Task: estimate the hybrid DFT (HSE06) result for beryllium-site lithium paired with a missing oxygen atom (LiBe–VO) in wurtzite BeO (remark: Li_Be–v_O(-3) is lower with its parts further apart).
Answer: spin magnetic moment in the -3 charge state 0 μ_B